trigonal Mo2VSe2Te4 (space group No. 156) by r²SCAN+rVV10 -> magnetic moment 1.05 μB per formula unit
trigonal CoAu4Cu5 (space group No. 156) by DFT-LDA (remark: another spin order may be lower) -> magnetic moment 1.88 μB per formula unit
tetragonal WReB2 (space group No. 109) by r²SCAN -> magnetic moment 0.00 μB per formula unit
hexagonal Sr3RhPt2 (space group No. 193) by GGA-PBEsol -> magnetic moment 0.00 μB per formula unit
CaLaCoNbO6 (space group Pc) by r²SCAN -> magnetic moment 0.00 μB per formula unit
Ba6CoSc2Ta3O18 (space group R-3m) by r²SCAN+rVV10 -> magnetic moment 0.00 μB per formula unit
triclinic K2Co2Si2O7(O2) (space group No. 2) by r²SCAN -> magnetic moment 0.00 μB per formula unit
orthorhombic Sc2Te (space group No. 62) by r²SCAN -> magnetic moment 0.00 μB per formula unit
HoSeCl (space group Pmmn) by rev-vdW-DF2 (remark: 4f moments left out) -> magnetic moment 0.00 μB per formula unit
triclinic Sr2YF8 (space group No. 2) by r²SCAN -> magnetic moment 0.00 μB per formula unit
rhombohedral Zn8Ti7NbF48 (space group No. 148) by r²SCAN0 (remark: the magnetic order is undecided) -> magnetic moment 1.00 μB per formula unit
orthorhombic CuInSn2O6 (space group No. 38) by HSE03 -> magnetic moment 0.05 μB per formula unit
hexagonal Co4PdCu (space group No. 174) by TM (remark: another spin order may be lower) -> magnetic moment 7.36 μB per formula unit
rhombohedral La2CrCoO6 (space group No. 148) by r²SCAN (remark: doubtful: the run may have ended in a false, metastable or unconverged electronic or spin state) -> magnetic moment 6.70 μB per formula unit
cubic NaLaFeTaO6 (space group No. 216) by RPBE (remark: another spin order may be lower) -> magnetic moment 1.0 μB per formula unit
FeBr2 (space group Pnma) by r²SCAN+U+rVV10 -> magnetic moment 0.00 μB per formula unit
Na2BaSe2 (space group Cmc21) by r²SCAN+rVV10 -> magnetic moment 0.00 μB per formula unit
hexagonal zirconium(II) chloride (space group No. 194) by r²SCAN+D4 -> magnetic moment 0.00 μB per formula unit
orthorhombic LiCdP (space group No. 62) by r²SCAN -> magnetic moment 0.00 μB per formula unit
tetragonal TiReFeNi (space group No. 99) by TPSS (remark: another spin order may be lower) -> magnetic moment 1.39 μB per formula unit
orthorhombic LaMn2Ge2N (space group No. 65) by GGA-PBEsol -> magnetic moment 0.00 μB per formula unit
VNbO4 (space group P-4m2) by optB86b-vdW (remark: another spin order may be lower) -> magnetic moment 1.97 μB per formula unit
corundum vanadium trioxide by r²SCAN (remark: other calculations of this phase find no net moment) -> magnetic moment 2.60 μB per formula unit
FeBr4 (space group I-42m) by r²SCAN+rVV10 (remark: another spin order may be lower) -> magnetic moment 4.00 μB per formula unit
C40 CrSi2 (space group P6222) by HSE -> magnetic moment 0.00 μB per formula unit
orthorhombic YBC (space group No. 63) by GGA-PBEsol -> magnetic moment 0.00 μB per formula unit
hexagonal SrBeBiH (space group No. 186) by r²SCAN -> magnetic moment 0.00 μB per formula unit
tetragonal Sr2HfRuO6 (space group No. 123) by GGA-PBEsol (remark: another spin order may be lower) -> magnetic moment 1.97 μB per formula unit
KSrNb2O6 (space group P4/mmm) by r²SCAN -> magnetic moment 0.00 μB per formula unit
eulytite (bismuth orthosilicate) by r²SCAN -> magnetic moment 0.00 μB per formula unit
cubic lithium zinc phosphide (space group No. 216) by r²SCANh -> magnetic moment 0.00 μB per formula unit
MnCdZn2 (space group I4/mmm) by HSE12s -> magnetic moment 0.00 μB per formula unit